Calculated properties

NaV4Cr3O12 (No. 1) was studied in PBE+U, where its unit cell volume (20 atoms) equals 209.2 Å³ and its volume per atom equals 10.46 Å³.

TiNb5N6 (P-6m2) was studied in DFT-PBEsol, where its cell volume V (12 atoms) equals 122.5 Å³ and its volume per atom equals 10.21 Å³.

yttrium tantalate (No. 109) was studied in MACE-MPA-0 (machine-learned potential), where its unit-cell volume equals 326.7 Å³ and its number of atoms in the cell equals 24.

Within DFT (r2SCAN), Hg5Cu (No. 123) is found to have a cell volume V of 134.8 Å³ and a number of atoms in the cell of 6.

PbSm2ZrO7 (No. 115) was studied in DFT (r2SCAN), where its cell volume equals 615.1 Å³ and its number of formula units Z equals 4.

Ta5V3N8 (No. 42) was studied in DFT-PBE, where its conventional cell volume equals 650.5 Å³, its number of atoms in the cell equals 64 and its volume per atom equals 10.16 Å³.

Within hybrid DFT (HSE06), CdHgZnSe3 (No. 8) is found to have a unit cell volume of 651.5 Å³ and a number of atoms in the cell of 24.

Within WC, Ca4BiTe2Br (No. 66) is found to have a volume of the conventional unit cell of 997.7 Å³ and a number of atoms in the cell of 32.

Within DFT-PBEsol, HgSnBiAs (No. 24) is found to have a cell volume V of 519.7 Å³ and a number of atoms in the cell of 16.

In4NAs3 (No. 160) was studied in PET-OMAD-S (machine-learned potential), where its volume of the unit cell (hexagonal axes, Z = 3) equals 596.1 Å³ and its volume per atom equals 24.84 Å³.

Within DFT-PBEsol, Sr2Cu3O5 (No. 65) is found to have a cell volume V of 258.6 Å³, a number of atoms in the cell of 20 and a volume per atom of 12.93 Å³.

Within DFT (r2SCAN), Cr3Si-type Nb3Rh is found to have a conventional cell volume (8 atoms) of 136.5 Å³.

CaMg14Si (No. 38) was studied in DFT (r2SCAN), where its conventional cell volume (Z = 2) equals 727.4 Å³.

Within GFN1-xTB (tight binding), GeSi3 (No. 187) is found to have a unit cell volume of 180.6 Å³ and a number of atoms in the cell of 8.

Within DFT (r2SCAN), tetragonal spinel copper manganite is found to have a volume of the unit cell (28 atoms) of 286.7 Å³.

Within SevenNet-0 (machine-learned potential), NbV2C2 (No. 166) is found to have a cell volume (hexagonal axes, 15 atoms) of 169.8 Å³ and a volume per atom of 11.32 Å³.

Within DFT (r2SCAN), Rb4CoO2F3 (No. 129) is found to have a volume of the conventional unit cell of 386.6 Å³ and a number of atoms in the cell of 20.

ThFe3B2 (No. 191) was studied in DFT (r2SCAN), where its unit cell volume (6 atoms) equals 73.50 Å³.

WRu4Ga3 (R-3m) was studied in DFT (r2SCAN), where its conventional cell volume (hexagonal axes, Z = 3) equals 332.4 Å³.

KTi2F7 (No. 69) was studied in r2SCAN+U, where its unit cell volume (40 atoms) equals 472.4 Å³ and its volume per atom equals 11.81 Å³.

Within DFT (r2SCAN), Hg2PCl (No. 156) is found to have a cell volume of 115.3 Å³, a number of formula units Z of 1 and a volume per atom of 28.82 Å³.

Li3NdHo2Te6 (C2/m) was studied in r2SCAN+rVV10, where its unit cell volume (24 atoms) equals 689.3 Å³.

Within DFT-PBEsol, D019 Ti3Ga (No. 194) is found to have a unit cell volume (Z = 2) of 125.8 Å³.

Within AM05, TlTaS3 (No. 62) is found to have a cell volume V of 463.2 Å³, a number of atoms in the cell of 20 and a volume per atom of 23.16 Å³.

Within DFT (r2SCAN), RbTiVS4 (Cm) is found to have a unit cell volume (14 atoms) of 332.5 Å³.

Within DFT (LDA), Li3Rh6SiGe2 (No. 71) is found to have a unit cell volume (Z = 2) of 288.1 Å³.

Ca2MgPd2 (No. 71) was studied in SevenNet-0 (machine-learned potential), where its unit cell volume (10 atoms) equals 230.5 Å³.

HfNb2VC3N (No. 123) was studied in DFT (r2SCAN), where its unit cell volume (Z = 1) equals 88.32 Å³ and its volume per atom equals 11.04 Å³.

Within DFT (r2SCAN), NaVS2F2 (P21/m) is found to have a volume of the conventional unit cell (12 atoms) of 204.2 Å³ and a volume per atom of 17.02 Å³.

PdNi4 (C2/m) was studied in DFT-PBEsol, where its cell volume V (10 atoms) equals 113.1 Å³.

Within DFT (r2SCAN), Ti5PdSb2 (I4/mcm) is found to have a unit-cell volume of 568.7 Å³ and a number of formula units Z of 4.

Within r2SCAN+rVV10, TiCr5 (C2/m) is found to have a volume of the unit cell (Z = 2) of 143.1 Å³.